{"compound": "CeReB4", "space_group": "Pbam", "method": "r2SCAN", "N(E_F) [per eV per atom]": 0.32}
{"compound": "Au8Zn2Sn", "space_group": "C2/m", "method": "r2SCAN", "450 nm reflectance [%]": 58, "550 nm reflectance [%]": 70, "633 nm reflectance [%]": 75, "650 nm reflectance [%]": 75}